Simulation summary

Task: estimate the r²SCAN result for Y2Ir2Ga (Immm).
Answer: cell volume 201.1 Å³, number of atoms in the cell 10 and volume per atom 20.11 Å³

Task: estimate the r²SCAN result for BaZrO3 (P63/mmc).
Answer: cell volume 463.8 Å³ and number of atoms in the cell 30

Task: estimate the GGA-PBEsol result for ScYAl2O6 (P-3m1).
Answer: cell volume 110.0 Å³ and number of atoms in the cell 10

Q: What does MACE-MPA-0+D3(BJ) (machine-learned potential) give for Y4MgZnSe8 (F-43m)?
A: The cell volume is 1519 Å³, the number of formula units Z is 4 and the volume per atom is 27.12 Å³.

Q: What does GGA-PBEsol give for Sn3O4 (P42/mbc)?
A: The cell volume is 464.8 Å³ and the number of atoms in the cell is 28.

Q: What does GGA-PBEsol give for Sc2HfN (Immm)?
A: The cell volume (8 atoms) is 140.3 Å³.

Task: estimate the r²SCAN result for BeZn4SeTe4 (R3m).
Answer: cell volume (hexagonal axes, Z = 3) 786.4 Å³

Q: What does Hartree-Fock give for CsNa2TaS4 (I-42m)?
A: The cell volume is 529.3 Å³ and the number of atoms in the cell is 16.

Q: What does r2SCAN+D3(BJ)-ATM give for Ti2VC2Si (P-6m2)?
A: The cell volume is 135.8 Å³, the number of formula units Z is 2 and the volume per atom is 11.32 Å³.

Task: estimate the GGA-PBEsol result for RuNi5Si6 (Pmm2).
Answer: cell volume 139.3 Å³, number of formula units Z 1 and volume per atom 11.61 Å³

Q: What does r²SCAN give for LaO2 (Amm2)?
A: The cell volume is 185.3 Å³ and the number of formula units Z is 4.

Q: What does PET-MAD-S 1.6 (machine-learned potential) give for In3AlAs4 (Amm2)?
A: The cell volume (16 atoms) is 431.1 Å³.